Within revTPSS, Al2Ba (space group Fd-3m, #227) is found to have a unit cell volume (24 atoms) of 596.7 Å³.